Computed values

[PBEsol+U+V (U and V by linear response)] Mn2AgAsSe (#8), element: Mn: maximum local magnetic moment (PBEsol+U+V) = 4.38 Bohr magnetons
[PBEsol+U+V (U and V by linear response)] CrGe2O6 (#38), element: Cr: maximum local magnetic moment (PBEsol+U+V) = 1.94 Bohr magnetons